Formula  Symmetry  System  measured  Method  Remark  Result
monoclinic Ca3Ni2Si4  C2/m, No. 12  -  -  r²SCAN  -  nearest neighbours (Ni–Si) 2.26 Å; nearest neighbours (Ca–Si) 3.01 Å
monoclinic Cd2ZnTe3  Cc, No. 9  -  -  r2SCAN + SOC  -  undoped Seebeck coefficient with scattering by density of states (600 K) -934 μV/K; undoped Seebeck coefficient with scattering by density of states (900 K) -621 μV/K
orthorhombic SmCr2B6  Immm, No. 71  -  -  r²SCAN  -  states at the Fermi level per eV per atom of its element (Sm 5d) 0.24; states at the Fermi level per eV per atom of its element (Cr 3d) 1.03; states at the Fermi level per eV per atom of its element (B 2p) 0.093
3C-SiC  F-43m  B on Si's site next to C on Si's site  -  HSE06  -  binding energy (positive if they attract) (Fermi level at the valence band's top) 0.91 eV; binding energy (positive if they attract) (Fermi level at mid-gap) -0.06 eV; binding energy (positive if they attract) (Fermi level at the conduction band's bottom) -0.06 eV; binding energy (positive if they attract) (between neutral defects) 0.47 eV
rhombohedral Sc2PdAl3  R-3m, No. 166  -  -  r²SCAN  -  reflectance (450 nm) 44 %; reflectance (550 nm) 55 %; reflectance (633 nm) 58 %; reflectance (650 nm) 60 %
tetragonal MgIn2SnAs4  I-42m, No. 121  -  -  r2SCAN+rVV10  -  vibrational free energy (50 K) 29 meV/atom; vibrational free energy (100 K) 24 meV/atom; vibrational free energy (200 K) 2 meV/atom; vibrational free energy (298 K) -30 meV/atom; vibrational free energy (600 K) -173 meV/atom; vibrational free energy (1000 K) -422 meV/atom
Ge2SeTe  Cm  +3% biaxial strain in the (001) plane  -  GW (G₀W₀@r2SCAN)  -  calculated smallest direct gap 0.987 eV
monoclinic YBi2Cu3O6  C2/m, No. 12  -  -  r²SCAN  -  mean electron effective mass 1.53 electron masses
rhombohedral NiPdF2  R-3m, No. 166  -  -  r2SCAN+U+rVV10  -  colour CIELAB (L*) 71; colour CIELAB (a*) 2; colour CIELAB (b*) 11; colour CIELAB (C*) 12
tetragonal NaLaFeO4  I4mm, No. 107  -  -  r2SCAN+U  -  calculated whole band gap of the insulating spin 1.72 eV
cubic barium difluoride  Fm-3m, No. 225  Li interstitial  -  DD-RSH-CAM  further charges may be stable  transition level above valence band (+1/0) 10.60 eV; transition level below conduction band (+1/0) 1.86 eV
hexagonal zinc(II) selenide  P63mc, No. 186  lattice parameters set to ZnS values  unstrained ZnSe (zincblende, F-43m): band gap = 2.7 eV (298 K)  LC-ωPBE  -  calculated smallest direct gap 7.688 eV